First-principles data

compound & symmetry & theory & result \\
\hline
SeZn & - & PBEsol+D3(BJ) & unit cell volume 173.1 Å³; number of atoms in the cell 8; volume per atom 21.64 Å³ \\
Ti2MoHg & Fm-3m & r²SCAN+rVV10 & volume of the conventional unit cell 266.1 Å³; number of atoms in the cell 16 \\
orthorhombic InN$_4$Sc$_2$Y & Pmm2 & DFT (PBE) & unit cell volume (8 atoms) 102.2 Å³ \\
orthorhombic ordered InP$_{0.75}$As$_{0.25}$ & Amm2 & DFT (PBE) & unit cell volume 435.6 Å³; number of atoms in the cell 16 \\
In2AlN3 & I-4m2 & rSCAN & unit cell volume 163.2 Å³; number of formula units Z 2 \\
monoclinic CoNbRbS$_3$ & P2$_1$/m & r2SCAN meta-GGA & unit cell volume (Z = 2) 260.5 Å³ \\
Hf2GeN & P63/mmc & DFT (PBEsol) & cell volume 119.2 Å³; number of atoms in the cell 8 \\
monoclinic N$_2$TiY$_2$ & P2$_1$/m & r2SCAN meta-GGA & cell volume (Z = 2) 161.7 Å³ \\
tetragonal AgPd$_2$Zn & P4/mmm & rMS-RPBEl & volume of the unit cell (Z = 1) 60.01 Å³ \\
tetragonal Co$_4$Fe$_5$Ni & P4/mmm & DFT (PBEsol) & cell volume V 109.7 Å³; number of formula units Z 1; volume per atom 10.97 Å³ \\
trigonal Mn$_2$S$_6$Ti & P$\bar{3}$m1 & r²SCAN+rVV10 & cell volume 167.4 Å³; number of formula units Z 1; volume per atom 18.60 Å³ \\
rhombohedral Ag$_5$Ge & R32 & DFT (PBEsol) & cell volume (hexagonal axes, 18 atoms) 300.3 Å³ \\